First-principles data

According to r2SCAN, Cr4MoW3 (P4/mmm) has a plasma frequency ω_p of 5.27 eV, a root-mean-square Fermi velocity of 5.61 ×10⁵ m/s, a ρ·λ of 10.5 ×10⁻¹⁶ Ω m², a lowest plasma frequency ω_p of 5.06 eV, a largest principal value of ω_p of 5.38 eV and a ρλ product along the best axis of 10.3 ×10⁻¹⁶ Ω m².

According to r2SCAN, BiIn2Au4Sb (I4/mmm) has a G of 11.5 GPa, a Young's modulus of elasticity of 32.9 GPa, a Poisson ratio (ν) of 0.43, a volumetric mass density of 11.8 g cm⁻³, an incompressibility K of 76.7 GPa and a universal elastic anisotropy (A_U) of 39.

According to r2SCAN, Pd3TaTi4 (Pmmm) has a Neel temperature of 134 K, a molecular-field ordering temperature of 339 K, a Curie-Weiss temperature θ_CW of 285 K, a magnon bandwidth of 414 meV and a maximum spin-wave velocity of 17 km s⁻¹.

According to r2SCAN+rVV10, RbTlS4 (P1) has a smallest sulfur–sulfur separation d_min of 2.05 angstrom, a nearest-neighbour Tl–S distance of 2.89 angstrom and a nearest-neighbour Rb–S distance of 3.30 angstrom.

At the r2SCAN+rVV10 shifted to the HSE06 gap level, CuK5P2 (R-3m) shows a real part of the refractive index at 589 nm with the electric field perpendicular to c of 2.50 and a n_c(589 nm) of 3.17.

At the r2SCAN with HSE06 band edges level, a Mg antisite on the Si site (Mg_Si) in Mg2SiO4 (Cmc21) (remark: further charges may be stable) shows a ZPL (e⁻ capture at q = -1) of 4.57 eV, a relaxation energy E_rel (electron capture, initial charge -1) of 1.38 eV, a mean phonon energy E_ph for capture of an electron by the -1 charge state of 70 meV, a lower-bound Huang-Rhys factor for capture of an electron by the defect with charge -1 of 19.8, a classical barrier height E_b for radiationless electron capture at defect charge -1 of 1.84 eV and a peak photon energy emitted if electron capture by the -1 charge state is radiative of 3.19 eV.

At the r2SCAN+rVV10 level, FeBa2S3 (Pnma) shows an effective mass of electrons of 23.00 m_0.

At the PBEsol level, the (010) surface of Ga2Ni4Y2Sr (C2/m) (4.1 Å film) shows a surface energy of 1.4 J/m2.

At the r2SCAN with HSE06 band edges level, Mo on As's site in HoAsO4 (I41/amd) shows a number of unpaired electrons (q = +1) of 0.00, a number of unpaired electrons (q = 0) of 1, a number of unpaired electrons (q = -1) of 0.00, a number of unpaired electrons (q = -2) of 1 and a number of unpaired electrons (q = -3) of 0.00.

At the r2SCAN level, Zn2Mg3Ba2 (C2/m) shows an elastic stiffness constant C11 of 41.4 GPa, an elastic stiffness constant C12 of 25.3 GPa, an elastic stiffness constant C13 of 13.7 GPa, an elastic stiffness constant C22 of 37.7 GPa, an elastic stiffness constant C23 of 22.5 GPa and an elastic stiffness constant C33 of 37.8 GPa.

According to r2SCAN, Rh5YP2 (Immm) has a nearest-neighbour Rh–P distance of 2.24 angstrom and a nearest-neighbour Y–P distance of 3.09 angstrom.

At the r2SCAN-L level, Sn2MoHfS8 (C2/m) (+0.8% biaxial strain in the (001) plane) shows a mean density of states in a window of roughly ±0.4 eV centred on E_F of 0.459 states/eV per atom.

According to r2SCAN with spin–orbit coupling, mobile electrons in Y2SrGeN4 (Cmcm) has a maximum PF/τ at room temperature of 4.5 ×10¹⁰ W/(m K² s), a maximum PF/τ at 600 K of 14 ×10¹⁰ W/(m K² s) and a maximum PF/τ at 900 K of 27 ×10¹⁰ W/(m K² s).

At the PBEsol level, ZnAu4Li3 (P4/mmm) shows a lowest q = 0 optical phonon frequency ν_opt (minus sign if imaginary) of 52.08 1/cm.

According to r2SCAN, the (01-12) surface of ZnPd3Ca2 (R-3m) has a surface energy of 1.1 J/m2.

At the r2SCAN level, Mn4Zr2P3 (P-62m) shows a computed band-gap energy of 0.0 eV.

According to PBEsol, a neutral Mn-on-Sb antisite in Mn2CoSb (F-43m) (32-atom cell) (remark: doubtful) has a mean density of states in a window of roughly ±0.4 eV centred on E_F of 0.783 states/eV per atom, a spin polarisation of the electronic states near the Fermi level of 54.42 %, a total spin moment per cell of 34 μB and a largest local spin magnetic moment μ_spin of 3.325 μB.

At the rev-vdW-DF2 level, a 2D slab of RhInBr6 (C2) (2 layers) shows a cleavage energy of 0.2 J/m2.

At the SevenNet-l3i5 (machine-learned potential) level, Al5CuMoLa (C2) shows an average volume per atom of 19 Å³/atom.

According to r2SCAN+U+rVV10, MnBaO2At (Cmcm) has an average Bader volume of Ba of 25.9 Å^3, an average Bader volume of Mn of 11.7 Å^3, an average Bader volume of O of 16.0 Å^3 and an average Bader volume of At of 52.7 Å^3.

According to r2SCAN, Mn3YSi2 (C2/m) has a plasma frequency ω_p of 1.57 eV, a root-mean-square Fermi velocity of 1.45 ×10⁵ m/s, a ρ·λ of 31.8 ×10⁻¹⁶ Ω m², a lowest plasma frequency ω_p of 1.44 eV, a largest principal value of ω_p of 1.74 eV and a ρλ product along the best axis of 27.0 ×10⁻¹⁶ Ω m².

According to r2SCAN+rVV10, W3MoSe4S4 (P-6m2) has an average volume per atom of 19 Å³/atom.

At the HSE06 level, PdZnO3 (R3c) shows a computed minimum direct band gap of 1.70 eV.

According to r2SCAN, SnNb4C2Sb (P-6m2) has a Fermi-level DOS projected onto Nb 4d orbitals (per eV per Nb atom) of 0.83, a Fermi-level DOS projected onto Sn 5s orbitals (per eV per Sn atom) of 0.038, a Fermi-level DOS projected onto Sn 5p orbitals (per eV per Sn atom) of 0.23, a Fermi-level DOS projected onto C 2p orbitals (per eV per C atom) of 0.092, a Fermi-level DOS projected onto Sb 5s orbitals (per eV per Sb atom) of 0.031 and a Fermi-level DOS projected onto Sb 5p orbitals (per eV per Sb atom) of 0.30.